First-principles data

GeSi2 (space group C2/c) was studied in PBE, where its conventional cell volume equals 516.3 Å³ and its number of formula units Z equals 8.
TaIrSi2 (space group Pmc2_1) was studied in PBEsol, where its cell volume (Z = 2) equals 114.9 Å³ and its volume per atom equals 14.36 Å³.
Within r2SCANh, MgMo2O4 (space group Fd-3m) is found to have a unit cell volume (56 atoms) of 653.0 Å³ and a volume per atom of 11.66 Å³.
V4IrAu (space group P4/mmm) was studied in HSE06, where its cell volume V (6 atoms) equals 83.60 Å³.
Within AM05, ScNaTe2 (space group P-42_1m) is found to have a volume of the unit cell (8 atoms) of 226.1 Å³.
Within PBEsol, Al2Ga2As3Sb (space group Pmm2) is found to have a cell volume of 194.0 Å³, a number of formula units Z of 1 and a volume per atom of 24.26 Å³.
Within PBE+D3(BJ), BaBiS2Br (space group I4mm) is found to have a volume of the unit cell of 319.7 Å³ and a number of formula units Z of 2.
Ta2O5 (space group Pmmn) was studied in PBEsol, where its volume of the unit cell equals 192.9 Å³ and its number of atoms in the cell equals 14.